{"formula": "rhombohedral SnCdF6", "sg": "R-3", "case": "Cd antisite on the Sn site (Cd_Sn)", "xc": "r2SCAN with HSE06 band edges", "remark": "further charges may be stable", "number of unpaired electrons per defect of charge 0": 2, "number of unpaired electrons per defect of charge -1": 1, "number of unpaired electrons per defect of charge -2": 0.00}
{"formula": "PKU-5 (Al4B6O15)", "case": "interstitial O", "xc": "r2SCAN with HSE06 band edges", "number of unpaired electrons per defect of charge +1": 1, "number of unpaired electrons per defect of charge 0": 0.00, "number of unpaired electrons per defect of charge -1": 1, "number of unpaired electrons per defect of charge -2": 0.00}
{"formula": "tetragonal Sc2Pr2BaO7", "sg": "P42/mnm", "case": "Sc vacancy (V_Sc)", "xc": "r2SCAN with HSE06 band edges", "number of unpaired electrons per defect of charge +3": 0.00, "number of unpaired electrons per defect of charge +2": 1, "number of unpaired electrons per defect of charge +1": 0.00, "number of unpaired electrons per defect of charge -2": 1, "number of unpaired electrons per defect of charge -3": 0.00}
{"formula": "orthorhombic SiSeS", "sg": "Cmmm", "case": "N on the Se site (N_Se)", "xc": "r2SCAN+rVV10 with HSE06 band edges", "remark": "further charges may be stable", "number of unpaired electrons per defect of charge 0": 1, "number of unpaired electrons per defect of charge -1": 0.00}
{"formula": "rhombohedral LiAsF6", "sg": "R-3", "case": "O on the F site (O_F)", "xc": "r2SCAN with HSE06 band edges", "number of unpaired electrons per defect of charge +1": 2, "number of unpaired electrons per defect of charge 0": 1, "number of unpaired electrons per defect of charge -1": 0.00}
{"formula": "chalcopyrite InCuS2", "sg": "I-42d", "case": "In self-interstitial (In_i)", "xc": "r2SCAN with HSE06 band edges", "number of unpaired electrons per defect of charge +2": 1, "number of unpaired electrons per defect of charge +1": 0.00}
{"formula": "Suzuki-type CdNa6Cl8", "case": "H in an interstitial position (H_i)", "xc": "r2SCAN with HSE06 band edges", "number of unpaired electrons per defect of charge +1": 0.00, "number of unpaired electrons per defect of charge 0": 1, "number of unpaired electrons per defect of charge -1": 0.00}
{"formula": "orthorhombic GaAgS2", "case": "Ag antisite on the Ga site (Ag_Ga)", "xc": "r2SCAN with HSE06 band edges", "number of unpaired electrons per defect of charge 0": 2, "number of unpaired electrons per defect of charge -1": 1, "number of unpaired electrons per defect of charge -2": 0.00}
{"formula": "tetragonal AlZn2CuTe4", "sg": "I-42m", "case": "Co on the Zn site (Co_Zn)", "xc": "r2SCAN+rVV10 with HSE06 band edges", "number of unpaired electrons per defect of charge 0": 3, "number of unpaired electrons per defect of charge -1": 2}
{"formula": "tetragonal AsF5", "sg": "I4/m", "case": "F vacancy (V_F), site multiplicity 8, Wyckoff letter h, frac. coords 0.07 0.26 0", "xc": "r2SCAN+rVV10 with HSE06 band edges", "remark": "By its imaginary polar vibration the perfect crystal would distort at 0 K, and these numbers are for the undistorted form", "number of unpaired electrons per defect of charge +1": 0.00, "number of unpaired electrons per defect of charge 0": 1, "number of unpaired electrons per defect of charge -1": 0.00}
{"formula": "monoclinic GaPoBr", "sg": "P21/c", "case": "Ga vacancy (V_Ga)", "xc": "r2SCAN+rVV10 with HSE06 band edges", "number of unpaired electrons per defect of charge +3": 0.00, "number of unpaired electrons per defect of charge +1": 0.00, "number of unpaired electrons per defect of charge 0": 1, "number of unpaired electrons per defect of charge -1": 0.00, "number of unpaired electrons per defect of charge -2": 1, "number of unpaired electrons per defect of charge -3": 0.00}
{"formula": "monoclinic Ca5SrS6", "sg": "C2/m", "case": "Co on the Ca site (Co_Ca), site multiplicity 4, Wyckoff letter h, frac. coords 0 0.17 0.5", "xc": "r2SCAN with HSE06 band edges", "number of unpaired electrons per defect of charge +2": 1, "number of unpaired electrons per defect of charge 0": 3, "number of unpaired electrons per defect of charge -1": 2}
{"formula": "ZnBeSe2", "sg": "I-42d", "case": "Zn vacancy", "xc": "r2SCAN with HSE06 band edges", "number of unpaired electrons per defect of charge -1": 1, "number of unpaired electrons per defect of charge -2": 0.00}
{"formula": "Ge2SiO6", "sg": "C2/c", "case": "F on O's site, site 8f at 0.1 0.17 0.16", "xc": "r2SCAN with HSE06 band edges", "number of unpaired electrons per defect of charge +1": 0.00, "number of unpaired electrons per defect of charge 0": 1, "number of unpaired electrons per defect of charge -1": 0.00}
{"formula": "Sr3MgPtO6", "sg": "R-3c", "case": "O vacancy", "xc": "r2SCAN with HSE06 band edges", "remark": "further charges may be stable", "number of unpaired electrons per defect of charge +2": 0.00, "number of unpaired electrons per defect of charge +1": 1, "number of unpaired electrons per defect of charge 0": 0.00}
{"formula": "tetragonal Ag2CaO4", "sg": "I41/a", "case": "La on the Ca site (La_Ca)", "xc": "r2SCAN with HSE06 band edges", "remark": "further charges may be stable", "number of unpaired electrons per defect of charge +1": 0.00, "number of unpaired electrons per defect of charge 0": 1}
{"formula": "tetragonal NbO5As", "sg": "P4/n", "case": "Ti on the Nb site (Ti_Nb)", "xc": "r2SCAN with HSE06 band edges", "remark": "further charges may be stable", "number of unpaired electrons per defect of charge +2": 1, "number of unpaired electrons per defect of charge 0": 1, "number of unpaired electrons per defect of charge -1": 0.00}
{"formula": "orthorhombic AlIn2N3", "sg": "Cmc21", "case": "N self-interstitial (N_i)", "xc": "r2SCAN with HSE06 band edges", "number of unpaired electrons per defect of charge +2": 1, "number of unpaired electrons per defect of charge +1": 2, "number of unpaired electrons per defect of charge 0": 1}
{"formula": "hexagonal Ca3SbBO3", "sg": "P63/mmc", "case": "N on the O site (N_O)", "xc": "r2SCAN with HSE06 band edges", "remark": "further charges may be stable", "number of unpaired electrons per defect of charge 0": 1, "number of unpaired electrons per defect of charge -1": 0.00}
{"formula": "orthorhombic V2O5", "sg": "Pnma", "case": "Si on the vanadium site (Si_V), 4c site (0.07, 0.25, 0.11)", "xc": "r2SCAN+rVV10 with HSE06 band edges", "remark": "further charges may be stable", "number of unpaired electrons per defect of charge +2": 1, "number of unpaired electrons per defect of charge 0": 1, "number of unpaired electrons per defect of charge -1": 0.00}
{"formula": "tetragonal LaVO4", "sg": "I41/amd", "case": "interstitial La", "xc": "r2SCAN with HSE06 band edges", "remark": "further charges may be stable", "number of unpaired electrons per defect of charge +3": 0.00, "number of unpaired electrons per defect of charge +2": 1, "number of unpaired electrons per defect of charge +1": 0.00}
{"formula": "trigonal Fr3LuP2O8", "sg": "P-3m1", "case": "N on the O site (N_O), atomic position 6i: 0.19, 0.81, 0.64", "xc": "r2SCAN with HSE06 band edges", "number of unpaired electrons per defect of charge +1": 2, "number of unpaired electrons per defect of charge 0": 1, "number of unpaired electrons per defect of charge -1": 0.00}
{"formula": "monoclinic KS2O3", "sg": "Cc", "case": "S vacancy (V_S), position 4a, x/a = 0.38, y/b = 0.14, z/c = 0.84", "xc": "r2SCAN with HSE06 band edges", "remark": "further charges may be stable", "number of unpaired electrons per defect of charge 0": 0.00, "number of unpaired electrons per defect of charge -1": 1, "number of unpaired electrons per defect of charge -2": 0.00}
{"formula": "monoclinic PdSe2", "sg": "P21/c", "case": "Cl on the Se site (Cl_Se)", "xc": "r2SCAN+rVV10 with HSE06 band edges", "remark": "further charges may be stable", "number of unpaired electrons per defect of charge 0": 1, "number of unpaired electrons per defect of charge -1": 0.00}